First-principles data

Task: estimate the PBEsol+DMFT result for Al1 Ir1 Rh1 Zn1 (P4_2/mmc, tetragonal).
Answer: linear specific heat coefficient γ 2.488 mJ/(mol K²)

Q: What does PBEsol+DMFT give for C1 Nb2 (P-3m1, trigonal)?
A: The linear specific heat coefficient γ is 2.910 mJ/(mol K²).
In experiments on NbC0.5 (alloy, orthorhombic), the Sommerfeld coefficient is 0.839 mJ/(mol K²).

Task: estimate the PBEsol+DMFT result for CsCl-type CoSi (Pm-3m, cubic) (-1.5% (001) biaxial strain).
Answer: linear specific heat coefficient γ 7.080 mJ/(mol K²)
Experiment gives unstrained CoSi (B20, P213) a Sommerfeld coefficient of 1.1 mJ/(mol K²).

Task: estimate the PBEsol+DMFT result for Ga1 Si1 Ti1 (Cmcm, orthorhombic) (uniaxial [010] strain of -0.8%).
Answer: linear specific heat coefficient γ 4.215 mJ/(mol K²)

Q: What does PBEsol+DMFT give for Ru3Cu2Co2 (C2/m)?
A: The linear specific heat coefficient γ is 36.911 mJ/(mol K²).

Task: estimate the PBEsol+DMFT result for Mo1 S4 Zr1 (Pm, monoclinic) (-1.5% (001) biaxial strain).
Answer: linear specific heat coefficient γ 10.272 mJ/(mol K²)

Task: estimate the PBEsol+DMFT result for the (110) surface of TaRuAu (I4mm) (11.7 Å film).
Answer: linear specific heat coefficient γ 5.286 mJ/(mol K²)

Q: What does PBEsol+DMFT give for Hf2 N2 Ti1 V1 (Pm, monoclinic)?
A: The linear specific heat coefficient γ is 8.274 mJ/(mol K²).

Task: estimate the PBEsol+DMFT result for Ta2MoN3 (Pmc21).
Answer: linear specific heat coefficient γ 7.548 mJ/(mol K²)

Q: What does PBEsol+DMFT give for Co2 Pt2 Rh3 (R3m, rhombohedral)?
A: The linear specific heat coefficient γ is 66.052 mJ/(mol K²).

Task: estimate the PBEsol+DMFT result for CaNi2AgZn2 (P-3m1).
Answer: linear specific heat coefficient γ 8.160 mJ/(mol K²)

Task: estimate the PBEsol+DMFT result for Ag1 Mo1 Zr2 (P4/mmm, tetragonal).
Answer: linear specific heat coefficient γ 8.824 mJ/(mol K²)

Task: estimate the PBEsol+DMFT result for Nb1 Se2 (C2/m, monoclinic).
Answer: linear specific heat coefficient γ 4.809 mJ/(mol K²)
As measured, Nb1 Se2 (P63/mmc) has a Sommerfeld coefficient of 20.49 mJ/(mol K²).

Q: What does PBEsol+DMFT give for Al1 Ni2 Si1 (Fm-3m, cubic) (at the lattice parameters of Ru2AlSi)?
A: The linear specific heat coefficient γ is 3.368 mJ/(mol K²).

Task: estimate the PBEsol+DMFT result for CuS (C2/c).
Answer: linear specific heat coefficient γ 1.648 mJ/(mol K²)

Q: What does PBEsol+DMFT give for Ru3 V2 Zn1 (P4/mmm, tetragonal) (uniaxial [001] strain of -2.4%)?
A: The linear specific heat coefficient γ is 11.832 mJ/(mol K²).

Task: estimate the PBEsol+DMFT result for an isolated sheet of Hf2 Nb1 Te2 (I4/mmm, tetragonal) (1-layer).
Answer: linear specific heat coefficient γ 6.095 mJ/(mol K²)

Task: estimate the PBEsol+DMFT result for Al4 Co1 Sc3 (Im-3m, cubic).
Answer: linear specific heat coefficient γ 29.768 mJ/(mol K²)

Task: estimate the PBEsol+DMFT result for Al2 Cu1 Ti1 (P4/mmm, tetragonal).
Answer: linear specific heat coefficient γ 6.736 mJ/(mol K²)

Q: What does PBEsol+DMFT give for Co2RuSi2 (I4/mmm) (+1% biaxial strain in the (001) plane)?
A: The linear specific heat coefficient γ is 22.815 mJ/(mol K²).

Task: estimate the PBEsol+DMFT result for Al3 Co3 Mo1 Ta1 (Pmm2, orthorhombic).
Answer: linear specific heat coefficient γ 25.688 mJ/(mol K²)

Q: What does PBEsol+DMFT give for Mo1 S8 V2 (Cmm2, orthorhombic) (pressurized to 0.5 GPa)?
A: The linear specific heat coefficient γ is 12.39 mJ/(mol K²).

Task: estimate the PBEsol+DMFT result for Cu3Au-type PtNi3 (under +1.2% shear between [110] and [001]).
Answer: linear specific heat coefficient γ 41.16 mJ/(mol K²)

Task: estimate the PBEsol+DMFT result for a (110)-oriented Co4 In5 Ni1 surface (P4/mmm, tetragonal) (d_slab = 4.4 Å).
Answer: linear specific heat coefficient γ 192.5 mJ/(mol K²)